Calculated properties

formula  symmetry  theory  remark  result
MoCr  Fd-3m  PBEsol  doubtful: differences from other cells or methods may come from unequal k-meshes, smearings or other settings  linear CTE α_avg (300 K) 6.471 ppm/K; Gruneisen gamma at 300 K 1.859; C_P(T = 300 K) 46.04 J/(mol K); S at 298.15 K 52.36 J/(mol K)
Ba3Ga4  Immm  r2SCAN  -  energy above the convex hull 31 meV per atom; cohesive energy per atom 2.99 eV atom⁻¹; DOS at the Fermi level 0.82 per eV per atom; bare Sommerfeld coefficient 13.58 mJ/(mol K²); theoretical density 5.01 g/cc
ScNiRhPd  Pmmm  r2SCAN  -  energy above the convex hull 60 meV per atom; cohesive energy per atom 5.16 eV atom⁻¹; DOS at the Fermi level 0.66 per eV per atom; bare Sommerfeld coefficient 6.24 mJ/(mol K²); theoretical density 9.02 g/cc
MoNbCa2O6  P2_1/c  r²SCAN+U  -  phonon entropy S_ph(50 K) 8 J/(mol K); phonon entropy S_ph(100 K) 41 J/(mol K); phonon entropy S_ph(200 K) 123 J/(mol K); phonon entropy S_ph(298 K) 194 J/(mol K); phonon entropy S_ph(600 K) 346 J/(mol K); phonon entropy S_ph(1000 K) 468 J/(mol K)
BiCa2As  P4/mmm  r²SCAN+rVV10  -  energy above the convex hull 123 meV per atom; cohesive energy per atom 3.51 eV atom⁻¹; DOS at the Fermi level 0.40 per eV per atom; bare Sommerfeld coefficient 3.76 mJ/(mol K²); theoretical density 5.67 g/cc; ΔE_f with SOC -0.996 eV atom⁻¹
amorphous Hf33.4Al1.8O55.8N9.1  -  r²SCAN+rVV10  a learned potential made the glass  vibrational entropy at 300 K 2.42 k_B per atom; zero-point energy (ZPE) 68.7 meV per atom
BNbO4  I41/amd  PET-OMAD-S (machine-learned potential)  -  S at 298.15 K 68.40 J/(mol K)
Ga2Co3V3  R3m  r2SCAN  -  energy above the convex hull 67 meV per atom; cohesive energy per atom 4.48 eV atom⁻¹; DOS at the Fermi level 0.36 per eV per atom; bare Sommerfeld coefficient 6.72 mJ/(mol K²); theoretical density 7.94 g/cc
SrMnCoAs2  I-4m2  r2SCAN  -  energy above the convex hull 47 meV per atom; cohesive energy per atom 3.82 eV atom⁻¹; DOS at the Fermi level 0.13 per eV per atom; bare Sommerfeld coefficient 1.55 mJ/(mol K²); theoretical density 5.72 g/cc
ZrLaF7  P2_1  r2SCAN  -  phonon entropy S_ph(50 K) 27.9 J/(mol K); phonon entropy S_ph(100 K) 85.5 J/(mol K); phonon entropy S_ph(200 K) 185.4 J/(mol K); phonon entropy S_ph(298 K) 258.3 J/(mol K); phonon entropy S_ph(600 K) 403.2 J/(mol K); phonon entropy S_ph(1000 K) 514.8 J/(mol K)
Ir3V  Pm-3m  PET-OMAD-S (machine-learned potential)  -  min. optical phonon freq. at Γ (imag. as negative) 127.3 1/cm; linear CTE α_avg (300 K) 7.218 ppm/K; Gruneisen gamma at 300 K 2.433; C_P(T = 300 K) 96.08 J/(mol K); S at 298.15 K 131.48 J/(mol K)
RuAl2  I4/mmm  PBEsol+DMFT  -  γ 0.657 mJ/(mol K²)